Simulation summary

compound & symmetry & theory & Re εr at 633 nm wavelength & imaginary part of the relative permittivity at 633 nm \\
\hline
cubic Mn2GaS4 & Fd-3m & r²SCAN & 2.0 & 1.5 \\